First-principles data

When Pm-3m ThTe(110) on Pnma LaYO3(110) is calculated with r2SCAN+rVV10, the shortest interatomic distance across the interface is 2.22 Å and the dipole-induced potential shift at the interface is 1.97 eV.
We ran HSE06 on RbSeF<sub>6</sub> (R-3m) and found that its computed minimum direct energy gap is 1.75 eV.
When BiGa<sub>2</sub>Sr (P2<sub>1</sub>/m) is calculated with r2SCAN+rVV10, the main component V<sub>zz</sub> of the EFG tensor at Sr is 2.97 ×10²¹ V/m², the η<sub>Q</sub>(Sr) is 0.07, the magnitude of the Sr quadrupole coupling constant is 21.9 MHz, the highest Sr NQR frequency is 3.64 MHz, the main component V<sub>zz</sub> of the EFG tensor at Bi is -77.4 ×10²¹ V/m² and the η<sub>Q</sub>(Bi) is 0.72.
When C<sub>4</sub>H<sub>8</sub>N<sub>2</sub>O<sub>2</sub>Se (P-1) (under 4.5 GPa pressure) is calculated with LDA, the computed bandgap energy is 1.98 eV.